Simulation summary

crystal  space group  theory  result
Ga$_2$In$_6$Se$_5$S$_3$  P3m1  PBE+D3(BJ)  cell volume V 429.7 Å³; number of formula units Z 1
ordered In$_{0.5}$Al$_{0.5}$P  P3m1  PBEsol  cell volume V (4 atoms) 91.20 Å³